Simulation summary

Q: What does r²SCAN with HSE06 band edges give for the point defect F(Se) in Cu2CdGeSeS3 [Cm] (under the most favorable growth conditions for the defect) (remark: further charges may be stable)?
A: The ΔH_f (E_F = E_VBM + E_g/2) is 1.17 eV.

Q: What does r²SCAN+rVV10 with HSE06 band edges give for the point defect N(O) in Bi3B5O12 [Pnma] (Wyckoff position 4c at (0.28, 0.25, 0.55), growth conditions giving the defect its lowest formation energy)?
A: The ΔH_f (E_F = E_VBM + E_g/2) is 2.44 eV.

Q: What does r²SCAN with HSE06 band edges give for the point defect Mg(Na) in Na3SbO3 [I-43m] (under the most favorable growth conditions for the defect) (remark: further charges may be stable)?
A: The ΔH_f (E_F = E_VBM + E_g/2) is 1.16 eV.

Q: What does r²SCAN with HSE06 band edges give for the point defect O(i) in Ca2Zr3O8 [C2/m] (under the most favorable growth conditions for the defect)?
A: The ΔH_f (E_F = E_VBM + E_g/2) is 2.04 eV.

Task: estimate the r²SCAN with HSE06 band edges result for the point defect N(O) in ZnGaON [Pca2_1] (μ_i fixed by the host's decomposition phases).
Answer: ΔH_f (E_F = E_VBM + E_g/2) 1.77 eV

Task: estimate the r²SCAN with HSE06 band edges result for Mg vacancy in Cu2MgSiTeSe3 [Cm] (in the growth that favours it most) (remark: further charges may be stable).
Answer: ΔH_f (E_F = E_VBM + E_g/2) 0.23 eV

Q: What does r²SCAN with HSE06 band edges give for the point defect v(V) in Ag2VO2(AsO4) [P-1] (under the most favorable growth conditions for the defect)?
A: The ΔH_f (E_F = E_VBM + E_g/2) is 4.17 eV.

Q: What does r²SCAN with HSE06 band edges give for the point defect Al(Ge) in kesterite Ag2ZnGeSe4 (under the most favorable growth conditions for the defect)?
A: The ΔH_f (E_F = E_VBM + E_g/2) is 0.27 eV.

Q: What does r²SCAN+rVV10 with HSE06 band edges give for the point defect Mg(Al) in chalcopyrite In0.5Al0.5As (under the most favorable growth conditions for the defect)?
A: The ΔH_f (E_F = E_VBM + E_g/2) is 0.42 eV.

Task: estimate the r²SCAN with HSE06 band edges result for the point defect F(O) in Ca3Al2Si3O12 garnet (under the most favorable growth conditions for the defect).
Answer: ΔH_f (E_F = E_VBM + E_g/2) 0.53 eV

Q: What does r²SCAN with HSE06 band edges give for the point defect Si(Sn) in ordered ZnSn0.5Si0.5As2 [I-4] (under the most favorable growth conditions for the defect)?
A: The ΔH_f (E_F = E_VBM + E_g/2) is 0.11 eV.

Q: What does r²SCAN with HSE06 band edges give for the point defect Lu(i) in Lu6Ge4O17 [P2/c] (under the most favorable growth conditions for the defect) (remark: further charges may be stable)?
A: The ΔH_f (E_F = E_VBM + E_g/2) is 2.81 eV.